DFT results

1. HgMgLiAs (space group No. 216): SCAN+rVV10 unit-cell volume (Z = 4) 296.2 Å³
2. CrMg$_2$Na$_4$SiO$_8$ (space group No. 1): r²SCAN+U unit cell volume (Z = 1) 207.8 Å³
3. BiO2 (space group C2/c): HSE06+D3 volume of the conventional unit cell 327.4 Å³, number of atoms in the cell 24
4. PbB$_2$GeO$_6$ (space group No. 148): DFT (PBE) volume of the conventional unit cell (hexagonal axes) 343.0 Å³, number of formula units Z 3
5. CsK2LaI6 (space group R3): DFT-LDA cell volume (hexagonal axes) 1403 Å³, number of formula units Z 3
6. PHF$_4$ (space group No. 14): r²SCAN+rVV10 volume of the conventional unit cell (24 atoms) 282.5 Å³, volume per atom 11.77 Å³
7. MoW (space group No. 67): DFT (PBE) unit-cell volume 127.9 Å³, number of formula units Z 4, volume per atom 15.99 Å³
8. Sn$_2$AgSb (space group No. 166): r²SCAN+rVV10 cell volume V (hexagonal axes, Z = 3) 308.6 Å³